Computed values

According to r2SCAN, Co7NiSi16 (space group Fm-3m) (at 600 K) has a cubic anharmonic force as a percentage of the harmonic force at classical thermal displacements of 22 and a percent of heat-carrying phonon scattering due to four-phonon processes of 9. At the r2SCAN+U level, MnCr(PO<sub>4</sub>)<sub>2</sub> (space group P2<sub>1</sub>/m, #11) (at a temperature of 600 K) shows a cubic anharmonic force as a percentage of the harmonic force at classical thermal displacements of 18, a percent of heat-carrying phonon scattering due to four-phonon processes of 11 and a percentage of κ<sub>lat</sub> carried by phonon coherences of 11. According to r2SCAN+rVV10, Sr4CaS5 (space group I4/mmm) (at 300 K) has a cubic anharmonic force as a percentage of the harmonic force at classical thermal displacements of 17, a percent of heat-carrying phonon scattering due to four-phonon processes of 8 and a percentage of κ<sub>lat</sub> carried by phonon coherences of 3. At the r2SCAN level, SnP2N4 (space group Cmm2) (at 300 K) shows a cubic anharmonic force as a percentage of the harmonic force at classical thermal displacements of 11, a percent of heat-carrying phonon scattering due to four-phonon processes of 3 and a percentage of κ<sub>lat</sub> carried by phonon coherences of 3. At the r2SCAN+U level, Sr<sub>2</sub>AlVO<sub>5</sub> (space group Ima2, #46) (at a temperature of 300 K) shows a cubic anharmonic force as a percentage of the harmonic force at classical thermal displacements of 15, a percent of heat-carrying phonon scattering due to four-phonon processes of 6 and a percentage of κ<sub>lat</sub> carried by phonon coherences of 10. According to r2SCAN+U, Sr2BiFeO6 (space group P21/c) (at 300 K) has a cubic anharmonic force as a percentage of the harmonic force at classical thermal displacements of 17, a percent of heat-carrying phonon scattering due to four-phonon processes of 9 and a percentage of κ<sub>lat</sub> carried by phonon coherences of 16. At the r2SCAN level, Ca<sub>5</sub>As<sub>4</sub>P<sub>4</sub> (space group C2/m, #12) (at a temperature of 300 K) shows a cubic anharmonic force as a percentage of the harmonic force at classical thermal displacements of 18, a percent of heat-carrying phonon scattering due to four-phonon processes of 14 and a percentage of κ<sub>lat</sub> carried by phonon coherences of 7. According to r2SCAN, BaSrRhO3 (space group C2/m) (at 600 K) has a cubic anharmonic force as a percentage of the harmonic force at classical thermal displacements of 25, a percent of heat-carrying phonon scattering due to four-phonon processes of 11 and a percentage of κ<sub>lat</sub> carried by phonon coherences of 11.